Computed values

Ca$_2$HoTaO$_6$ (P2$_1$/c); r2SCAN meta-GGA; optical dielectric constant 4.08; refr. index 2.02; birefringence Δn 0.025; below-gap reflectance 0.114; electronic polarizability α$_e$ 15.7 Å³ per formula unit
Sr2Sb2O2S3 (C2/m); HSE06 hybrid DFT; optical dielectric constant 7.51; refr. index 2.74; birefringence Δn 1.140; below-gap reflectance 0.217; electronic polarizability α$_e$ 32.4 Å³ per formula unit
K$_3$Ho(PO$_4$)$_2$ (P2$_1$/m); HSE06 hybrid DFT; optical dielectric constant 2.62; refr. index 1.62; birefringence Δn 0.038; below-gap reflectance 0.056; electronic polarizability α$_e$ 16.1 Å³ per formula unit
Zn$_3$Al$_2$SeS$_5$ (R3); r2SCAN meta-GGA; optical dielectric constant 5.07; ε$_0$ − ε$_∞$ 3.04; refr. index 2.25; birefringence Δn 0.011; below-gap reflectance 0.148; electronic polarizability α$_e$ 32.1 Å³ per formula unit
Zn$_3$SnS$_2$F$_6$ (P$\bar{3}$m1); HSE06 hybrid DFT; optical dielectric constant 3.14; refr. index 1.77; birefringence Δn 0.108; below-gap reflectance 0.078; electronic polarizability α$_e$ 18.0 Å³ per formula unit
SnSbBS$_4$ (P2$_1$); r2SCAN and r2SCAN+rVV10; optical dielectric constant 7.19; ε$_0$ − ε$_∞$ 16.4; refr. index 2.68; birefringence Δn 0.563; below-gap reflectance 0.208; electronic polarizability α$_e$ 26.3 Å³ per formula unit
Au$_2$SbS$_2$ (C2/m); r2SCAN and r2SCAN+rVV10; optical dielectric constant 9.61; ε$_0$ − ε$_∞$ 2.14; refr. index 3.10; birefringence Δn 0.204; below-gap reflectance 0.262; electronic polarizability α$_e$ 21.4 Å³ per formula unit
WMo$_3$Te$_4$Se$_4$ (P3m1); r2SCAN and r2SCAN+rVV10; optical dielectric constant 14.3; ε$_0$ − ε$_∞$ 0.72; refr. index 3.79; birefringence Δn 1.445; below-gap reflectance 0.339; electronic polarizability α$_e$ 53.9 Å³ per formula unit